MgFeIr$_6$ (P4/mmm) was studied in r²SCAN, where its slope of ln(magnetic moment) vs. ln(volume) equals 0.76 and its bulk modulus (K) equals 279 GPa. Within r²SCAN, monoclinic Ba$_2$CuSi$_2$O$_7$ is found to have a slope of ln(magnetic moment) vs. ln(volume) of -0.01 and a bulk modulus (K) of 78.3 GPa. Ni$_3$CrS$_4$ (P$\bar{4}$3m) was studied in r²SCAN, where its slope of ln(magnetic moment) vs. ln(volume) equals 6.09 and its bulk modulus (K) equals 58.7 GPa. Within r²SCAN, NdMnGeH (P4/nmm) (remark: 4f moments left out) is found to have a slope of ln(magnetic moment) vs. ln(volume) of 0.42 and a bulk modulus (K) of 77.0 GPa. Within r²SCAN, Y$_2$CoNiGa$_4$ (Amm2) is found to have a slope of ln(magnetic moment) vs. ln(volume) of 14.3 and a bulk modulus (K) of 93.7 GPa. Within r²SCAN, YNiRh4Ga2 (P4/mmm) is found to have a slope of ln(magnetic moment) vs. ln(volume) of 0.82 and a bulk modulus (K) of 180 GPa. SrV$_6$O$_{11}$ (Cc) was studied in r2SCAN+U, where its slope of ln(magnetic moment) vs. ln(volume) equals 0.23 and its bulk modulus (K) equals 191 GPa. Within r²SCAN, Rb$_2$AgHgF$_6$ (Fm$\bar{3}$m) is found to have a slope of ln(magnetic moment) vs. ln(volume) of 0.96 and a bulk modulus (K) of 63.1 GPa. Within r²SCAN, Sc6RuGe2 (P-62m) is found to have a slope of ln(magnetic moment) vs. ln(volume) of -0.14 and a bulk modulus (K) of 88.9 GPa. Mn$_5$Al (Cmmm) was studied in r²SCAN, where its slope of ln(magnetic moment) vs. ln(volume) equals 0.63 and its bulk modulus (K) equals 86.7 GPa. NdNiO3 (Pnma) was studied in r2SCAN+U (remark: 4f moments left out), where its slope of ln(magnetic moment) vs. ln(volume) equals 1.38 and its bulk modulus (K) equals 164 GPa. MnCr$_3$Se$_8$ (R$\bar{3}$m) was studied in r2SCAN+rVV10, where its slope of ln(magnetic moment) vs. ln(volume) equals 0.39 and its bulk modulus (K) equals 40.1 GPa. Within r²SCAN, TiCoRhZn (F$\bar{4}$3m) is found to have a slope of ln(magnetic moment) vs. ln(volume) of 6.32 and a bulk modulus (K) of 181 GPa. Within r²SCAN, CrSiAsO (P4/nmm) is found to have a slope of ln(magnetic moment) vs. ln(volume) of 0.22 and a bulk modulus (K) of 36.6 GPa. La$_2$CoPt$_3$Si$_4$ (P$\bar{4}$m2) was studied in r²SCAN, where its slope of ln(magnetic moment) vs. ln(volume) equals 1.39 and its bulk modulus (K) equals 143 GPa. Within r²SCAN, AuVS$_2$ (R$\bar{3}$m) is found to have a slope of ln(magnetic moment) vs. ln(volume) of 0.77 and a bulk modulus (K) of 56.9 GPa.